Compound	Symmetry	System	Theory	Isomer shift δ at the Os site referred to the iridium-189 source [mm/s]
KOsOF4	C2/m	189Os Mössbauer spectrum	r²SCAN	0.22
Ba3OsN3	P63/m	189Os Mössbauer spectrum	r²SCAN	-2.24
F$_{2}$I$_{2}$Os	Cmmm, No. 65	189Os Mössbauer parameters	r2SCAN+rVV10	0.58
Hg3OsF6	C2/m	189Os Mössbauer spectrum	r2SCAN+rVV10	0.26